Simulation summary

## LaLu₃Cr₆O₂₄ (space group C2, #5), Agᵢ defect
DFT (r2SCAN) results
remark: may include the filling of a band
Eb of one added Ag atom: 0.08 eV

## Ti₅Al₂C₃ (0001) [R3̄m]/BaCu₂Se₂ (100) [Pnma] interface
r2SCAN+rVV10 with HSE06 band edges results
remark: this method failed a lab check: a barrier's change between two metals on one substrate
Schottky barrier to the conduction band: 0.74 eV
Schottky barrier to the valence band: 0.95 eV

## Ag₂GeTe₃ (space group Cmc2₁, #36)
SevenNet-0 (machine-learned potential) results
VRH shear modulus G: 6.75 GPa
Hill-averaged Young's modulus: 19.06 GPa
Poisson's ratio (Hill): 0.413
isotropic aggregate VP: 2.812 km s⁻¹
transverse acoustic velocity vT in polycrystalline form: 1.083 km s⁻¹
Debye characteristic temperature from elastic data: 114.8 K

## InGaAs₂ (100) [P4̄m2] [zincblende (110)]/LaCuOSe (102) [P4/nmm]
r2SCAN+rVV10 results
W_sep: 0.801 J m⁻²
shortest interatomic distance across the interface: 2.23 angstrom
interface dipole (ID): 0.936 eV

## TaV₅C₄ (space group C2/m, #12)
DFT (r2SCAN) results
calculated Eg (with SOC): 0.00 eV

## Zr3Cu3Al2 (space group P-62m)
DFT (r2SCAN) results
Cu NQCC (absolute value): 5.06 MHz
highest Cu NQR frequency: 2.89 MHz
aluminum electric field gradient (Vzz): -1.23 ×10²¹ V/m²
EFG asymmetry parameter η at the Al site: 0.00
Al NQCC (absolute value): 4.35 MHz
highest Al NQR frequency: 1.30 MHz

## RaB₂O₄ (space group Pbcn, #60)
DFT (r2SCAN) results
V/N: 15.1 Å³/atom

## Zn₃O (space group P6̄m2, #187)
DFT (r2SCAN) results
V/N: 12.5 Å³/atom

## Mn₂PS₆ (space group P3̄1m, #162), at T = 300 K
r2SCAN+rVV10 results
median velocity of phonons carrying heat along the best-conducting direction: 3.1 km s⁻¹
median lifetime of heat-carrying phonons along the direction of highest thermal conductivity: 16 ps

## Ta₆GeBi (space group P4/nmm, #129)
DFT (r2SCAN) results
D_calc: 14.66 g cm⁻³
decomposition energy (negative if stable): 74 meV atom⁻¹
cohesive energy: 6.83 eV atom⁻¹
DOS at EF: 0.67 per eV per atom

## PaRu₃B (space group Pm3̄m, #221), (110) facet
DFT (r2SCAN) results
WF: 3.86 eV

## RhCu₃ (space group I4/mmm, #139), +3.6% [100]/[001] shear strain
DFT (r2SCAN) results
average DOS within approximately ±0.2 eV of the Fermi level: 0.594 states/eV per atom
⟨vF⟩: 2.252 10⁵ m/s
E_strain: 4.867 meV atom⁻¹
shear stress: 3.515 GPa

## W3OsS4 (space group P-1)
DFT (PBEsol) results
V/N: 15.6 Å³/atom

## V₃Mn₃Si₂ (space group R32, #155)
r2SCAN + SOC results
spin-only saturation magnetization μ₀M_s: 0.31 T

## AgInS₂ (silver indium sulfide) (space group Pmn2₁, #31)
DFT (r2SCAN) results
average DOS within approximately ±0.2 eV of the Fermi level: 0.041 states/eV per atom

## AgZnAuI₄ (space group I4̄, #82), (102) facet
DFT (r2SCAN) results
surface energy γ: 0.07 J m⁻²

## Sr₂CuAgSb₂ (space group P6̄m2, #187)
r2SCAN+rVV10 results
Cu NQCC (absolute value): 34.5 MHz
highest Cu NQR frequency: 17.2 MHz
silver electric field gradient (Vzz): 19.2 ×10²¹ V/m²
EFG asymmetry parameter η at the Ag site: 0.00

## olivine-type Mg₂SiS₄, (201) facet, outermost layer S, subsurface half a plane of Mg, MgS and S, from the bulk band edges
DFT (r2SCAN) results
surface IP: 6.45 eV

## V₂Os₇C (space group P3̄m1, #164)
DFT (r2SCAN) results
K0: 380 GPa

## Ta₂Nb₆W (space group P1̄, #2)
DFT (r2SCAN) results
imaginary dielectric function ε2 (interband only) at 0.5 eV: 65
imaginary dielectric function ε2 (interband only) at 0.75 eV: 19
imaginary dielectric function ε2 (interband only) at 1 eV: 11
imaginary dielectric function ε2 (interband only) at 1.25 eV: 11
imaginary dielectric function ε2 (interband only) at 1.5 eV: 12
imaginary dielectric function ε2 (interband only) at 2 eV: 17

## MgAg14Sb (space group Amm2), 121Sb Mössbauer spectrum
DFT (r2SCAN) results
δ(Sb) relative to InSb: -1.29 mm/s
nuclear quadrupole coupling constant of antimony: 4.62 mm/s
antimony electric field gradient (Vzz): -10.5 ×10²¹ V/m²
EFG asymmetry parameter η at the Sb site: 0.32

## Ag₂HgSiTe₄ (space group I4̄2m, #121), (112) facet, outermost layer Te, subsurface Ag₂HgSi, from the bulk band edges
hybrid DFT (HSE06) results
surface electron affinity: 5.35 eV

## ordered In₀.₈Al₀.₂As₀.₂Sb₀.₈ (space group I4̄m2, #119)
DFT (PBEsol) results
calculated band-gap energy: 0.00 eV

## PdRhIrO6 (space group P-31c)
DFT (r2SCAN) results
V/N: 10.7 Å³/atom